DFT results

| formula | space group | theory | mean ε2 over 800–2500 nm (interband only, no Drude term) |
|---|---|---|---|
| rhombohedral Ti2CN | R-3m, #166 | r2SCAN meta-GGA | 4.8 |
| orthorhombic Nb2Si | Pnma, #62 | r2SCAN meta-GGA | 41 |
| triclinic RhRuTe6 | P-1, #2 | r2SCAN+rVV10 | 24 |
| hexagonal Zr3IrPdAuZn3 | P-6, #174 | r2SCAN meta-GGA | 42 |
| ScZr3Sn2C2 | P3m1 | r2SCAN meta-GGA | 27 |
| monoclinic Tm5Ru2 | C2/c, #15 | r2SCAN meta-GGA | 36 |
| trigonal Zr3As2P | P-3m1, #164 | r2SCAN meta-GGA | 24 |
| hexagonal Sc2IrAl3 | P63/mmc, #194 | r2SCAN meta-GGA | 36 |